r²SCAN gives Rh2Cu (C2/m) a free-carrier plasma frequency of 4.20 eV, a root-mean-square Fermi velocity of 2.93 ×10⁵ m/s, a resistivity–mean free path product (ρλ) of 9.25 ×10⁻¹⁶ Ω m², a lowest plasma frequency ωp of 3.23 eV, a largest principal value of ωp of 5.26 eV and a ρ0λ along the best axis of 6.49 ×10⁻¹⁶ Ω m². r²SCAN predicts that Y3AgGa (Cmcm) has an average Bader volume of Y of 20.8 Å3, an average Bader volume of Ag of 30.6 Å3 and an average Bader volume of Ga of 32.3 Å3. r²SCAN+U predicts that LiV2O5 (Pnma) has a V–O nearest-neighbor distance of 1.61 Å and a Li–O nearest-neighbor distance of 1.96 Å. r²SCAN gives Fe3Co4Ge2 (P-3m1) a hyperbolic window width ΔE of 0.00 eV, a C* value in CIELAB colour space of 6, a L* of 79, an a* value of -2, a b* (yellowness/blueness) of 5 and a smallest principal value of ħω_p of 5.30 eV. optPBE-vdW gives Sc2B (P-3m1) an atomic volume of 21 Å3/atom. r²SCAN gives LiSc2SbO6 (R3) a mn* parallel to the (001) plane of 0.87 m₀ and a me* along c of 0.77 m₀. r²SCAN predicts that Li2Pd3Al (P-3m1) has a principal EFG component Vzz at the Li site of 0.00 ×10²¹ V/m², a principal EFG component Vzz at the Al site of -0.16 ×10²¹ V/m², an asymmetry parameter η of the Al EFG tensor of 0.00, a magnitude of e²qQ/h at the Al site of 0.563 MHz and a highest-frequency Al NQR line of 0.169 MHz. r²SCANh gives Er2Be2SiO7 (P-421m) an electronic dielectric constant of 3.29, a frequency of the softest optical mode at the Brillouin-zone center of 87 1/cm and a frequency of the highest optical mode at the Γ point (LO–TO splitting included) of 1125 1/cm. r²SCAN+rVV10 gives Ca2SnS4 (Cmmm) (T/K = 600) a 50% thermal conductivity accumulation frequency of 63 1/cm and a 90% thermal conductivity accumulation frequency of 177 1/cm. r²SCAN gives La4Lu2O9 (P-3m1) a lowest optical phonon frequency at Γ (imaginary shown as negative) of 47.35 1/cm. r²SCAN predicts that Ca2Rh3IrSb4 (P-4m2) has a density of states at the Fermi energy of 0.54 per eV per atom. r²SCAN gives Sc8Co2Sn (C2/m) an atomic volume of 21 Å3/atom. r²SCAN predicts that Co3PdPt2 (Amm2) (↑↓↑↓ spin stacking of (110) planes) has a magnetic moment per atom of 0.0 μ_B/atom. r²SCAN + SOC gives Nb6MnIn (Pm-3) an orbital moment μL of Nb for spins parallel to the a axis of -0.012 Bohr magnetons and an orbital moment μL of Mn for spins parallel to the a axis of -0.004 Bohr magnetons. HSE gives NiB (Cmcm) (-1.5% uniaxial strain along [010]) a lowest optical phonon frequency at Γ (imaginary shown as negative) of 206.1 1/cm. r²SCAN gives SrMg2RhZn (P4/mmm) a calculated electronic band gap of 0.0 eV.